First-principles data

Q: What does PBEsol give for monoclinic SnPbGe<sub>4</sub>S<sub>2</sub>Te<sub>4</sub> (space group Cm, No. 8)?
A: The unit cell volume (Z = 2) is 619.7 Å³ and the volume per atom is 25.82 Å³.

Task: estimate the r²SCAN+rVV10 result for B19 TiPd (space group Pmma, No. 51).
Answer: unit cell volume (Z = 2) 61.12 Å³ and volume per atom 15.28 Å³

Q: What does r2SCAN give for trigonal LiBe<sub>2</sub>(BO<sub>3</sub>)F<sub>2</sub> (space group P321, No. 150)?
A: The unit cell volume is 98.19 Å³ and the number of formula units Z is 1.

Task: estimate the r2SCAN result for rhombohedral Ba<sub>2</sub>STe (space group R3m, No. 160).
Answer: unit cell volume (hexagonal axes) 458.6 Å³ and number of formula units Z 3

Q: What does HSE06+D3 give for rhombohedral Mg<sub>5</sub>Te<sub>4</sub>Se (space group R3m, No. 160)?
A: The unit cell volume (hexagonal axes) is 705.3 Å³ and the number of formula units Z is 3.

Task: estimate the r²SCAN+rVV10 result for tetragonal Cs<sub>3</sub>IrBr<sub>7</sub> (space group P4/mbm, No. 127).
Answer: unit cell volume (Z = 2) 791.3 Å³

Task: estimate the r²SCAN+rVV10 result for C10H8Cl2Cu2N2 (space group P21/c).
Answer: unit cell volume 518.9 Å³ and number of atoms in the cell 48

Task: estimate the r2SCAN result for tetragonal SrRhNiBiSb (space group P4/nmm, No. 129).
Answer: unit cell volume 222.2 Å³ and number of formula units Z 2

Task: estimate the PBEsol result for rhombohedral LaSbFe<sub>2</sub>O<sub>6</sub> (space group R32, No. 155).
Answer: unit cell volume (hexagonal axes, 30 atoms) 331.2 Å³ and volume per atom 11.04 Å³

Q: What does PET-MAD-S 1.6 (machine-learned potential) give for monoclinic Zn<sub>2</sub>BN<sub>2</sub>Cl (space group C2/c, No. 15)?
A: The unit cell volume is 334.2 Å³ and the number of atoms in the cell is 24.

Task: estimate the PBE result for orthorhombic Mg<sub>2</sub>CuO<sub>3</sub> (space group Immm, No. 71).
Answer: unit cell volume (12 atoms) 116.2 Å³

Q: What does PBE+U give for tetragonal NaHgCrF<sub>6</sub> (space group P4<sub>2</sub>nm, No. 102)?
A: The unit cell volume (Z = 2) is 264.1 Å³.

Task: estimate the r2SCAN result for ScHf3B2BiS (space group P3m1).
Answer: unit cell volume 142.4 Å³ and number of atoms in the cell 8

Q: What does PBE give for trigonal NaGdAu<sub>2</sub>Ge<sub>2</sub> (space group P-3m1, No. 164)?
A: The unit cell volume is 130.4 Å³ and the number of atoms in the cell is 6.

Q: What does PBEsol give for Ti3Ru (space group Cmcm)?
A: The unit cell volume is 242.4 Å³ and the number of formula units Z is 4.

Task: estimate the PET-MAD-S 1.6 (machine-learned potential) result for orthorhombic ordered ZnS<sub>0.4</sub>Se<sub>0.4</sub>Te<sub>0.2</sub> (space group Imm2, No. 44).
Answer: unit cell volume (20 atoms) 450.1 Å³

Q: What does r²SCAN+rVV10 give for orthorhombic BeP<sub>2</sub>O<sub>6</sub> (space group C222<sub>1</sub>, No. 20)?
A: The unit cell volume is 1461 Å³ and the number of atoms in the cell is 108.

Q: What does revTPSS give for tetragonal Ti<sub>3</sub>Al<sub>5</sub> (space group P4/mmm, No. 123)?
A: The unit cell volume (8 atoms) is 125.1 Å³.

Q: What does rev-vdW-DF2 give for trigonal Mg<sub>3</sub>SiS<sub>2</sub>F<sub>6</sub> (space group P-3m1, No. 164)?
A: The unit cell volume is 158.7 Å³ and the number of formula units Z is 1.

Q: What does r2SCAN give for hexagonal LiCaPb (space group P-6m2, No. 187)?
A: The unit cell volume is 232.2 Å³, the number of formula units Z is 3 and the volume per atom is 25.80 Å³.

Task: estimate the r²SCAN+rVV10 result for monoclinic Sr<sub>4</sub>Ge<sub>2</sub>Bi<sub>5</sub> (space group P2/m, No. 10).
Answer: unit cell volume 353.6 Å³, number of atoms in the cell 11 and volume per atom 32.15 Å³

Q: What does PW91 give for B2 PdCu (space group Pm-3m, No. 221)?
A: The unit cell volume is 27.41 Å³ and the number of formula units Z is 1.

Q: What does optB88-vdW give for orthorhombic AlNbTe<sub>4</sub> (space group I222, No. 23)?
A: The unit cell volume is 438.7 Å³, the number of atoms in the cell is 12 and the volume per atom is 36.56 Å³.

Q: What does r2SCAN give for orthorhombic ordered Cd<sub>0.5</sub>Hg<sub>0.5</sub>S<sub>0.5</sub>Te<sub>0.5</sub> (space group Pmm2, No. 25)?
A: The unit cell volume (4 atoms) is 121.2 Å³.

Q: What does PBEsol give for tetragonal Mg<sub>3</sub>BN<sub>3</sub> (space group P4/mmm, No. 123)?
A: The unit cell volume is 74.72 Å³ and the number of atoms in the cell is 7.

Task: estimate the r²SCAN+rVV10 result for trigonal ScInGeBr<sub>6</sub> (space group P312, No. 149).
Answer: unit cell volume (9 atoms) 293.8 Å³ and volume per atom 32.64 Å³

Q: What does r²SCAN+rVV10 give for orthorhombic AlCrO<sub>4</sub>F (space group P2<sub>1</sub>2<sub>1</sub>2<sub>1</sub>, No. 19)?
A: The unit cell volume (Z = 4) is 364.8 Å³.

Task: estimate the HSE06 result for triclinic SrAg<sub>2</sub>SiTe<sub>3</sub>Se (space group P1, No. 1).
Answer: unit cell volume 241.1 Å³ and number of atoms in the cell 8

Task: estimate the r2SCAN result for NaNiF3 (space group Cmcm).
Answer: unit cell volume (20 atoms) 219.2 Å³

Q: What does PBEsol give for cubic ZrGe (space group Fm-3m, No. 225)?
A: The unit cell volume (Z = 4) is 160.1 Å³.

Q: What does r²SCAN+rVV10 give for orthorhombic CoIr<sub>2</sub>Si<sub>6</sub> (space group Immm, No. 71)?
A: The unit cell volume is 255.1 Å³ and the number of atoms in the cell is 18.

Q: What does MEAM (force field) give for gamma-CuTi-type ZrAg?
A: The unit cell volume (Z = 2) is 79.85 Å³.